Computed values

DFT (r2SCAN) gives Pr4NiSb4 (P-4m2) a unit-cell volume (9 atoms) of 271.8 Å³ and a volume per atom of 30.20 Å³.

SevenNet-l3i5 (machine-learned potential) predicts that spinel MnNi2O4 (remark: not the ground state) has a volume of the unit cell (Z = 8) of 583.4 Å³.

DFT (r2SCAN) predicts that Ta3Mo5 (Fmmm) has a cell volume of 524.6 Å³ and a number of atoms in the cell of 32.

r2SCAN+D3(BJ) predicts that La3H2FCl6 (Cm) has a unit-cell volume of 557.7 Å³, a number of atoms in the cell of 24 and a volume per atom of 23.24 Å³.

rVV10 gives HAlO2 (Cmc21) a unit-cell volume of 132.0 Å³ and a number of atoms in the cell of 16.

r2SCAN+rVV10 predicts that TaPt4SSe9 (P3m1) has a cell volume (15 atoms) of 327.4 Å³.

DFT (r2SCAN) predicts that TaIrRhZn (I-4m2) has a unit cell volume of 117.3 Å³ and a number of formula units Z of 2.

r2SCAN+rVV10 gives Rb4RaSrAg2 (R3m) a volume of the conventional unit cell (hexagonal axes) of 1509 Å³ and a number of atoms in the cell of 24.

DFT-PBEsol predicts that CdGa2SnAs4 (I-42m) has a unit cell volume (16 atoms) of 403.4 Å³.

r2SCAN+D3(BJ)-ATM gives CsBi2F7 (Cmmm) a unit cell volume (20 atoms) of 389.9 Å³ and a volume per atom of 19.49 Å³.

DFT-PBEsol predicts that Sr4GeSeI2 (P2/m) has a unit cell volume of 280.3 Å³, a number of atoms in the cell of 8 and a volume per atom of 35.04 Å³.

PET-MAD-S 1.6 (machine-learned potential) predicts that LuInC3N6 (R3) has a unit cell volume (hexagonal axes, 33 atoms) of 475.6 Å³.

SevenNet-0 (machine-learned potential) gives Ba4Pd4Te3Se (Imm2) a unit cell volume (24 atoms) of 703.6 Å³.

DFT (r2SCAN) predicts that ThCr2Si2-type LaNi2As2 has a unit cell volume of 173.4 Å³ and a number of formula units Z of 2.

PET-OMat-S (machine-learned potential) gives Hg2MgTe3 (Imm2) a unit cell volume (Z = 2) of 432.6 Å³.

DFT (r2SCAN) gives BaZn2Sn2 (I4/mmm) a unit cell volume of 260.3 Å³ and a number of formula units Z of 2.